Simulation summary

At the r2SCAN level, Ca9 N2 Sn3 [P-3m1] shows a d ln μ/d ln V of the magnetic moment μ of -0.15 and a bulk modulus (K) of 44.0 GPa.
At the r2SCAN level, Ca1 Ni3 [R-3m] shows a d ln μ/d ln V of the magnetic moment μ of 1.60 and a bulk modulus (K) of 115 GPa.
At the r2SCAN level, Mn2 Pd1 Rh9 [P4/mmm] shows a d ln μ/d ln V of the magnetic moment μ of 1.41 and a bulk modulus (K) of 226 GPa.
According to r2SCAN, Cu1 La4 Zn1 [P4/mmm] has a d ln μ/d ln V of the magnetic moment μ of 0.62 and a bulk modulus (K) of 36.7 GPa.
At the r2SCAN level, Nb3 Ti1 [Fm-3m] shows a d ln μ/d ln V of the magnetic moment μ of 4.93.
According to r2SCAN, Co5 Ni7 [Cmmm] has a d ln μ/d ln V of the magnetic moment μ of 0.51 and a bulk modulus (K) of 222 GPa.
At the r²SCAN+U level, Mn2InO5 [Cmcm] shows a d ln μ/d ln V of the magnetic moment μ of 0.49 and a bulk modulus (K) of 152 GPa.